## PtAsO4 (I41md)
r2SCAN results
unit cell volume: 259.4 Å³
number of formula units Z: 4

## Mg2RuO4 (P4122)
r2SCAN results
unit cell volume (28 atoms): 303.0 Å³

## Au2GeO3 (Cc, monoclinic)
r2SCAN results
unit cell volume: 368.6 Å³
number of atoms in the cell: 24

## CaNi3Si2 (P6/mmm, hexagonal)
PET-OMat-S (machine-learned potential) results
unit cell volume: 84.28 Å³
number of atoms in the cell: 6

## Sr2AlIn3S8 (Pm, monoclinic)
PBE results
unit cell volume: 366.5 Å³
number of formula units Z: 1

## Nb3Al2C (P4132, cubic)
r2SCAN results
unit cell volume (Z = 4): 357.1 Å³
volume per atom: 14.88 Å³

## KAgFe2Cl8 (P-3m1)
r2SCAN+U+rVV10 results
unit cell volume: 369.2 Å³
number of formula units Z: 1

## LaGd2In (P4/mmm, tetragonal)
PBEsol results
remark: not the ground state
unit cell volume (Z = 1): 116.9 Å³
volume per atom: 29.23 Å³

## CsCaBiBr6 (P-31c, trigonal)
PET-OMAD-S (machine-learned potential) results
unit cell volume: 752.4 Å³
number of atoms in the cell: 18
volume per atom: 41.80 Å³

## PbCd3Se2TeS (Fmm2, orthorhombic)
PET-OMat-S (machine-learned potential) results
unit cell volume: 2102 Å³
number of atoms in the cell: 64
volume per atom: 32.85 Å³

## lead tetrachloride (PbCl4) (I-42m, tetragonal)
r2SCAN+D3(BJ) results
unit cell volume: 307.8 Å³
number of atoms in the cell: 10

## LaCuS2 (P-421m)
PET-OMAD-S (machine-learned potential) results
unit cell volume (Z = 2): 178.8 Å³
volume per atom: 22.35 Å³

## Ru2PAs (Pmc21, orthorhombic)
PBE results
unit cell volume: 117.8 Å³
number of formula units Z: 2

## Ca(HSO4)2 (P-1)
r2SCAN+rVV10 results
unit cell volume: 162.2 Å³
number of formula units Z: 1
volume per atom: 12.48 Å³

## TaVPd4 (Pmmm, orthorhombic)
r2SCAN results
unit cell volume: 90.18 Å³
number of atoms in the cell: 6

## Sr2AuO2I (R-3m, rhombohedral)
r2SCAN results
unit cell volume (hexagonal axes, Z = 3): 447.4 Å³
volume per atom: 24.86 Å³

## Pt3P2 (P-4m2)
HSE06 results
unit cell volume (5 atoms): 77.19 Å³

## BaLaCuCoO5 (P4mm)
r2SCAN+U results
unit cell volume (9 atoms): 121.0 Å³
volume per atom: 13.45 Å³

## Na2TiWO6 (R3, rhombohedral)
PBE results
unit cell volume (hexagonal axes): 349.2 Å³
number of formula units Z: 3

## Cd3HgSTe3 (P3m1)
SOGGA11 results
unit cell volume (8 atoms): 284.6 Å³

## CrB-type ThRh
PBE results
unit cell volume (Z = 4): 187.0 Å³

## Sn11OsO24 (Pmmm, orthorhombic)
r2SCAN results
unit cell volume (36 atoms): 432.0 Å³

## CoNi2Al (P4/mmm)
r2SCAN+rVV10 results
unit cell volume (Z = 1): 44.48 Å³

## Sr2TaO4 (I4/mmm, tetragonal)
r2SCAN results
unit cell volume: 203.8 Å³
number of atoms in the cell: 14